Simulation summary

formula, symmetry, theory, "conventional cell volume (hexagonal axes, Z = 9) [Å³]"
aluminum germanide Al4Ge, #166, DFT-LDA, 1106